When the Ti₃Se₄(101̄0)/ZrGeTe₄(010) interface is calculated with r2SCAN+rVV10, the minimum distance across the interface d_min is 2.60 Å and the dipole-induced potential shift at the interface is -0.919 eV.
When KGaCl₃ [P2₁/c] is calculated with r2SCAN+rVV10, the me* is 3.90 mₑ.
When BaCu₂GaAl₂ [Cmcm] is calculated with DFT (r2SCAN), the Vzz at the Ba nucleus is -10.2 ×10²¹ V/m², the η of the EFG at Ba is 0.02, the magnitude of e²qQ/h at the Ba site is 58.5 MHz, the highest NQR transition frequency for Ba is 29.2 MHz, the Vzz at the Cu nucleus is -1.66 ×10²¹ V/m² and the η of the EFG at Cu is 0.54.
When Sc₄Hf₃ZrN₈ [R3̄m] is calculated with DFT (r2SCAN), the unscreened Drude plasma frequency ħω_p is 6.52 eV, the unscreened plasma energy (minimum over polarisation directions) is 6.43 eV, the lowest plasmon excitation energy is 2.48 eV, the transparency window width above the plasmon energy is 0.46 eV, the −Re(ε)/Im(ε) at a wavelength of 633 nm is 6.0 and the opaque-surface solar absorptance α_sol is 26 %.
When a (001) slab of Pb₈Te [I4/mmm] (7.5 Å film) is calculated with DFT-PBEsol, the surface energy is 0.44 J m⁻².
We ran r2SCAN with spin–orbit coupling on La2CoIr4As3 [P-4m2] and found that its magnetic polarization J (spin only) is 0.16 T.
We ran r2SCAN+rVV10 on CsKCa₂Sb₂ [P4mm] (at 300 K) and found that its phonon frequency at 50% of cumulative κ_lat (grain size 100 nm) is 52 1/cm and its phonon frequency at 90% of cumulative κ_lat (grain size 100 nm) is 196 1/cm.
When the Cu₂SnS₃(010)/HgCdTe₂(100) [zincblende (110)] interface is calculated with r2SCAN+rVV10 with HSE06 band edges, the valence band offset of Cu₂SnS₃ with respect to HgCdTe₂ is -0.26 eV and the conduction band offset of Cu₂SnS₃ with respect to HgCdTe₂ is -0.09 eV.
We ran vdW-DF2 on MgCd3Zn2Se6 [P1] and found that its volume per atom is 29.1 Å³ per atom.
We ran DFT (r2SCAN) on a (100) slab of BaCl₂F₇ [P1] and found that its surface energy is 0.21 J m⁻².
We ran TASK on CsK3Au2Sb2 [Pm] and found that its computed electronic band gap is 1.85 eV.
We ran DFT (r2SCAN) on Sr2ZnO2Br2 [C2/m] (on the lattice of Sr2ZnO2I2) and found that its mean nearest-neighbour (NN) spacing is 2.427 Å and its Br-site bond length averaged over the 5 nearest neighbours is 3.376 Å.
When LaRhAl₁₁ [C2/m] is calculated with DFT (r2SCAN), the width of the hyperbolic region is 0.00 eV and the average interband ε₂ between 800 and 2500 nm is 78.
We ran r2SCAN+rVV10 on Im-3 IrP3(110) on Fd-3m Si(110), fit 2 and found that its W_sep is 2.82 J m⁻², its minimum distance across the interface d_min is 2.26 Å and its dipole-induced potential shift at the interface is -0.657 eV.
When cerium fluorosulfide (CeSF) [P4/nmm] is calculated with DFT (r2SCAN), the Vzz at the S nucleus is -2.37 ×10²¹ V/m², the η of the EFG at S is 0.09, the magnitude of e²qQ/h at the S site is 3.98 MHz, the highest NQR transition frequency for S is 1.99 MHz, the Vzz at the F nucleus is 1.19 ×10²¹ V/m² and the η of the EFG at F is 0.46.
When Ho₄Ni₁₀Al₂₁ [C2/m] is calculated with DFT (r2SCAN), the heat of formation is -0.63 eV per atom.
When Ba₂Mn(AsO₄)₂ [P1̄] is calculated with r2SCAN+U, the mean Ba Bader volume is 24.6 Å^3, the mean Mn Bader volume is 11.6 Å^3, the mean As Bader volume is 7.8 Å^3 and the mean O Bader volume is 16.4 Å^3.
When PbCd₃Se₃Te [Pmm2] (-3% biaxial strain in the (010) plane) is calculated with DFT-PBEsol, the lowest zone-centre optic mode frequency (negative when imaginary) is 16.77 1/cm, the average ε∞ is 7.970 and the mean long-wavelength refractive index is 2.823.
We ran SG4 on Zr₂ZnN [Cmcm] (remark: doubtful: it includes the strain energy of another functional's geometry) and found that its heat of formation is -1.12 eV per atom.
We ran r2SCAN+rVV10 on TaBr₂F₂ [Immm] and found that its bulk elastic modulus is 21 GPa.
We ran HSEsol on Zr₂TiSn₂Se₁₀ [C2/m] and found that its computed largest energy gap near the Fermi level is 0.655 eV and its computed energy separation between the highest filled and lowest empty states is 0.655 eV.
We ran DFT (r2SCAN) on Pd₈Zn₂In [C2/m] and found that its ρλ along the worst axis is 23.7 ×10⁻¹⁶ Ω m².
We ran DFT (r2SCAN) on Sr2RhC2 [P-3m1] and found that its free-carrier plasma frequency is 2.90 eV, its rms band velocity at the Fermi level is 3.40 ×10⁵ m/s, its ρλ is 24.0 ×10⁻¹⁶ Ω m², its plasma frequency along the direction where it is lowest is 1.88 eV, its maximum Drude plasma frequency is 4.26 eV and its figure of merit ρλ along the optimal transport axis is 13.3 ×10⁻¹⁶ Ω m².
When RbNi(CN)₂Br [I4/mmm] is calculated with DFT (r2SCAN), the electron density-of-states effective mass is 6.7 mₑ, the CB effective density of states at room temperature is 4.3e+20 cm⁻³, the energy of the next same-spin conduction band above the lowest conduction band is 0.56 eV, the valence-band hole effective mass is 1.5 mₑ, the density of states effective mass of holes is 3.2 mₑ and the Nv at room temperature is 1.5e+20 cm⁻³.